Formula & Symmetry & Theory & Remark & Result \\
\hline
CuPbY & P6₃mc, #186 & r2SCAN & metallic, and in good metals electrons carry most of the heat & K/μ 1.51; longitudinal sound velocity v_L 4.04 km s⁻¹; shear wave velocity 2.40 km s⁻¹; mean sound velocity v_m 2.65 km s⁻¹; Debye characteristic temperature 280 K; minimum lattice thermal conductivity 0.62 W/mK \\
CaInP & P3m1, #156 & r2SCAN + SOC & - & valence-band spin splitting Δ_v 0.00 meV; valence-band spin-splitting constant 0.12 eV Å; spin splitting of the conduction band 34 meV \\
LaCo2 & R3m & r2SCAN & - & atomic volume 16.8 Å3/atom \\
Ba₃InO & Pm3̄m, #221 & r2SCAN & - & lattice parameter along the a axis 5.501 Å; crystal density 5.415 g/cm3; mean nearest-neighbor separation 2.978 Å \\